Sc3Pd2Mg [No. 123] / DFT-PBEsol / volume of the unit cell 114.0 Å³ / number of formula units Z 1
Cs2TeO3 [No. 164] / DFT-PBE / unit cell volume (Z = 2) 340.3 Å³